At the DFT (LDA) level, Zn2CdHg3Te6 (space group Cm) shows a cell volume (24 atoms) of 758.6 Å³.
At the PET-MAD-S 1.6 (machine-learned potential) level, Li2BaAsP (space group I4mm) shows a cell volume (Z = 2) of 209.2 Å³.